Crystal  Space group  Functional  Calculated E_gap with SO coupling [eV]
Ca2IrZn  R3m  r2SCAN+rVV10  0.00
RaIr2As2  I4/mmm  DFT-r2SCAN  0.00